DFT results

LaCo2BP (I4mm) by DFT-r2SCAN → E above hull 131 meV/atom, E_coh per atom 5.30 eV/atom, total density of states (TDOS) at EF 0.70 per eV per atom, unenhanced Sommerfeld coefficient γ 8.25 mJ/(mol K²), D_calc 6.85 g/cm³
Ag₂Al₂SeS₃ (C2, #5) by DFT-r2SCAN → CV at 50 K 60.8 J/(mol K), CV at 100 K 108.0 J/(mol K), CV at 200 K 157.6 J/(mol K), CV at 298 K 177.6 J/(mol K), CV at 600 K 193.6 J/(mol K), CV at 1000 K 197.6 J/(mol K)
YCoC (P4₂/mmc, #131) by PBEsol, quasi-harmonic to first order, at constant pressure, with the electrons' part, if any → constant-pressure heat capacity at 300 K calculated with PBEsol 61.5 J/(mol K)
Pr₂BiN (P4/nmm, #129) by r2SCAN+rVV10 (remark: 4f levels left out) → E above hull 7 meV/atom, total density of states (TDOS) at EF 0.13 per eV per atom, unenhanced Sommerfeld coefficient γ 1.20 mJ/(mol K²), D_calc 7.88 g/cm³, ΔHf (incl. SOC) -1.377 eV/atom
Co3AuSi6 (R-3m) by DFT-r2SCAN → E above hull 53 meV/atom, E_coh per atom 4.87 eV/atom, total density of states (TDOS) at EF 0.39 per eV per atom, unenhanced Sommerfeld coefficient γ 9.1 mJ/(mol K²), D_calc 6.71 g/cm³, ΔHf (incl. SOC) -0.312 eV/atom
(101)-oriented SrRu₂Ge₂ surface (I4/mmm, #139), 7.9 Å thick by PBEsol+DMFT → Sommerfeld coefficient γ 16.230 mJ/(mol K²)
HfTiCoIn (P4mm, #99) by PBEsol+DMFT → Sommerfeld coefficient γ 14.328 mJ/(mol K²)
YMn₄Si₂ (Cmmm, #65) by DFT-r2SCAN → E above hull 52 meV/atom, E_coh per atom 4.20 eV/atom, total density of states (TDOS) at EF 0.33 per eV per atom, unenhanced Sommerfeld coefficient γ 5.39 mJ/(mol K²), D_calc 5.56 g/cm³
V2Si (I4/mcm), on the lattice of Mo2Si by PBEsol+DMFT → Sommerfeld coefficient γ 11.121 mJ/(mol K²)
BaLu2O4 (Cmcm) by DFT-r2SCAN → phonon entropy Sph(50 K) 16.8 J/(mol K), phonon entropy Sph(100 K) 53.2 J/(mol K), phonon entropy Sph(200 K) 122.5 J/(mol K), phonon entropy Sph(298 K) 177.8 J/(mol K), phonon entropy Sph(600 K) 289.1 J/(mol K), phonon entropy Sph(1000 K) 375.9 J/(mol K)
V2Sn3Se10 (P-3m1), at 4 GPa by PBEsol+DMFT → Sommerfeld coefficient γ 74.01 mJ/(mol K²)
CaCu₂S₂ (P3̄m1, #164) by DFT-r2SCAN → phonon entropy Sph(50 K) 19.0 J/(mol K), phonon entropy Sph(100 K) 58.0 J/(mol K), phonon entropy Sph(200 K) 122.5 J/(mol K), phonon entropy Sph(298 K) 167.0 J/(mol K), phonon entropy Sph(600 K) 251.0 J/(mol K), phonon entropy Sph(1000 K) 314.0 J/(mol K)
Sr₃AsP (P2₁/c, #14) by r2SCAN+rVV10 → phonon entropy Sph(50 K) 27.0 J/(mol K), phonon entropy Sph(100 K) 77.5 J/(mol K), phonon entropy Sph(200 K) 150.5 J/(mol K), phonon entropy Sph(298 K) 197.5 J/(mol K), phonon entropy Sph(600 K) 283.0 J/(mol K), phonon entropy Sph(1000 K) 346.5 J/(mol K)
Hf₆NbRh₅ (Immm, #71) by DFT-r2SCAN → E above hull 30 meV/atom, E_coh per atom 6.75 eV/atom, total density of states (TDOS) at EF 0.64 per eV per atom, unenhanced Sommerfeld coefficient γ 18.2 mJ/(mol K²), D_calc 13.32 g/cm³, ΔHf (incl. SOC) -0.771 eV/atom
Mg₂Ge₃O₈ (C2/m, #12) by DFT-r2SCAN → 300 K volume 10.45 Å³ per atom, ρ(300 K) 4.82 g/cm³, bulk modulus without zero-point or thermal effects 158 GPa, modulus of hydrostatic compression at a temperature of 0 K 153 GPa, modulus of hydrostatic compression at a temperature of 300 K 151 GPa, heat capacity Cp at 300 K 230 J/(mol K)
La₂Ir₅Ga₂ (R3̄m, #166) by DFT-r2SCAN → E above hull 0.0 meV/atom, E_coh per atom 6.23 eV/atom, total density of states (TDOS) at EF 0.59 per eV per atom, unenhanced Sommerfeld coefficient γ 12.51 mJ/(mol K²), D_calc 14.04 g/cm³, ΔHf (incl. SOC) -0.756 eV/atom